{"compound": "hexagonal diamond Si", "method": "DFT-r2SCAN", "cell volume V (4 atoms) [Å³]": 80.64, "volume per atom [Å³]": 20.16}
{"compound": "orthorhombic Hg2Mg2S3Se", "space_group": "#25", "method": "PET-MAD-S 1.6 (machine-learned potential)", "cell volume V [Å³]": 201.6, "number of atoms in the cell": 8, "volume per atom [Å³]": 25.20}
{"compound": "tetragonal CaTiN2", "space_group": "#129", "method": "DFT-r2SCAN", "cell volume V (Z = 2) [Å³]": 107.5}
{"compound": "Pd6Ag5Bi", "space_group": "Cmmm", "method": "DFT-r2SCAN", "cell volume V (24 atoms) [Å³]": 399.1}
{"compound": "orthorhombic MnPt2Al", "space_group": "#65", "method": "DFT-r2SCAN", "remark": "not the ground state", "cell volume V (8 atoms) [Å³]": 116.8}
{"compound": "L12 TiRh3", "method": "DFT-PBE", "cell volume V [Å³]": 56.96, "number of atoms in the cell": 4}
{"compound": "triclinic Li2IrBr5Cl", "space_group": "#1", "method": "r2SCAN+D3(BJ)", "cell volume V [Å³]": 210.7, "number of formula units Z": 1}
{"compound": "Ca2In2O5", "space_group": "Pnma", "method": "DFT-r2SCAN", "cell volume V [Å³]": 510.8, "number of formula units Z": 4}
{"compound": "orthorhombic Na3LuSb2", "space_group": "#72", "method": "DFT-r2SCAN", "cell volume V [Å³]": 779.3, "number of formula units Z": 4}
{"compound": "orthorhombic Y2Ag3Zn", "space_group": "#25", "method": "DFT-r2SCAN", "cell volume V (6 atoms) [Å³]": 128.8, "volume per atom [Å³]": 21.46}
{"compound": "monoclinic Ga4AlIn5P4Sb6", "space_group": "#8", "method": "DFT-r2SCAN", "cell volume V [Å³]": 1127, "number of atoms in the cell": 40}
{"compound": "triclinic Y5BiSc2O12", "space_group": "#1", "method": "DFT-PBEsol", "cell volume V (Z = 1) [Å³]": 282.8}
{"compound": "rhombohedral Na4Ac3ScS8", "space_group": "#166", "method": "r2SCAN+rVV10", "cell volume V (hexagonal axes) [Å³]": 1212, "number of formula units Z": 3, "volume per atom [Å³]": 25.25}
{"compound": "hexagonal TaMoPt6", "space_group": "#187", "method": "SevenNet-0 (machine-learned potential)", "cell volume V [Å³]": 126.6, "number of formula units Z": 1}
{"compound": "tetragonal MgHg2WN4", "space_group": "#121", "method": "DFT-r2SCAN", "cell volume V (Z = 2) [Å³]": 240.0}
{"compound": "orthorhombic ZnSiO3", "space_group": "#72", "method": "DFT-r2SCAN", "remark": "doubtful: a label or description may not fit the structure that was computed", "cell volume V (40 atoms) [Å³]": 557.1}
{"compound": "monoclinic HfW2ZrSi4", "space_group": "#6", "method": "r2SCAN+SOC", "cell volume V [Å³]": 125.3, "number of formula units Z": 1}
{"compound": "ilmenite-type ZnSnO3", "method": "GAM", "cell volume V (hexagonal axes, 30 atoms) [Å³]": 365.8, "volume per atom [Å³]": 12.19}
{"compound": "rock-salt NaCl", "space_group": "Fm-3m", "method": "DFT-PBEsol", "cell volume V [Å³]": 175.1, "number of atoms in the cell": 8}
{"compound": "tetragonal ScIrSi3", "space_group": "#107", "method": "DFT-PBE", "cell volume V (10 atoms) [Å³]": 164.5}
{"compound": "Cu3SeS", "space_group": "R3", "method": "DFT-PBEsol", "cell volume V (hexagonal axes) [Å³]": 229.5, "number of atoms in the cell": 15}
{"compound": "tetragonal Ga4GeTe4", "space_group": "#82", "method": "r2SCANh", "cell volume V [Å³]": 526.3, "number of formula units Z": 2}
{"compound": "rhombohedral Ge3Te4", "space_group": "#166", "method": "r2SCAN+rVV10", "cell volume V (hexagonal axes, Z = 3) [Å³]": 574.0}
{"compound": "calcite-type InBO3", "space_group": "R-3c", "method": "DFT-PBEsol", "cell volume V (hexagonal axes, Z = 6) [Å³]": 315.4}